First-principles data

SrCoNiAs2 (I-4m2) by r²SCAN → conventional cell volume 182.8 Å³, number of atoms in the cell 10
ScAgZn2 (Fm-3m) by PET-OMat-S (machine-learned potential) → volume of the conventional unit cell 270.4 Å³, number of atoms in the cell 16, volume per atom 16.90 Å³
InGa4N5 (R3m) by PET-OMat-S (machine-learned potential) → unit cell volume (hexagonal axes) 377.8 Å³, number of atoms in the cell 30
V4SbSe8 (F-43m) by PBEsol → unit cell volume 1067 Å³, number of atoms in the cell 52
Li2DyErSe4 (R-3m) by r²SCAN+rVV10 → cell volume V (hexagonal axes) 540.7 Å³, number of atoms in the cell 24
Fe2Co6H (I4/mmm) by r²SCAN → unit cell volume 182.9 Å³, number of atoms in the cell 18
Y2AlGaO6 (R-3) by revPBE → volume of the conventional unit cell (hexagonal axes) 335.7 Å³, number of atoms in the cell 30
Nb2MoGeSi5 (Cm) by PET-OMat-S (machine-learned potential) → cell volume V 264.8 Å³, number of formula units Z 2
Ba4Co (Fdd2) by r²SCAN → volume of the unit cell 2008 Å³, number of atoms in the cell 40
Cs2Bi2ThSe6 (P-31m) by r²SCAN+rVV10 → unit-cell volume (11 atoms) 401.3 Å³
NaK2Cl3 (I4/mmm) by PET-MAD-S 1.6 (machine-learned potential) → unit cell volume (12 atoms) 339.2 Å³
HfRuCoP2 (I-4m2) by r²SCAN+rVV10 → cell volume V (10 atoms) 133.3 Å³
TiRuCl7 (Pnn2) by r²SCAN → cell volume 943.2 Å³, number of formula units Z 4, volume per atom 26.20 Å³
Sc5Co4Pd (P4/mmm) by r²SCAN+rVV10 → volume of the unit cell (Z = 1) 153.1 Å³, volume per atom 15.31 Å³
Y2CS (R-3m) by r²SCAN+rVV10 → unit cell volume (hexagonal axes, Z = 3) 226.8 Å³
Cs2K3AuO2Te (P-4m2) by LDA → volume of the conventional unit cell (9 atoms) 281.0 Å³, volume per atom 31.22 Å³
α-NbPt3 by r²SCAN → unit cell volume 125.3 Å³, number of formula units Z 2
LaCo2AlO5 (P3c1) by r²SCAN+U → volume of the conventional unit cell 618.8 Å³, number of atoms in the cell 54
dimanganese arsenide (Mn2As) (P4/nmm) by r²SCAN+rVV10 → cell volume 90.54 Å³, number of formula units Z 2
ScTiZr6 (P-6m2) by r²SCAN → unit-cell volume (Z = 1) 181.9 Å³
Rb2CaNpTe4 (P2/m) by r²SCAN+rVV10 → unit-cell volume 303.4 Å³, number of formula units Z 1
Hf3Mo2N5 (Immm) by SevenNet-l3i5 (machine-learned potential) → cell volume V (Z = 2) 225.4 Å³, volume per atom 11.27 Å³
In3Al2P2As3 (R3m) by HSE06 → cell volume V (hexagonal axes) 752.8 Å³, number of atoms in the cell 30
B3PAsSb (P3m1) by LDA → unit cell volume (Z = 1) 84.59 Å³